Calculated properties

Formula	Space group	Method	Result
Pd₂NaRb₃As₂	Pm, monoclinic	DFT-HSE06	highest As on-site moment magnitude within atom-centered spheres 0.14 Bohr magnetons; highest Pd on-site moment magnitude within atom-centered spheres 0.13 Bohr magnetons
VZrSe₄	C2/m, monoclinic	r2SCAN+rVV10	free-carrier plasma frequency 1.84 eV; vF,rms 3.45 ×10⁵ m/s; ρλ 53.5 ×10⁻¹⁶ Ω m²; minimum plasma frequency 1.20 eV; highest plasma frequency ωp in any direction 2.14 eV; ρλ along the most favorable axis 39.6 ×10⁻¹⁶ Ω m²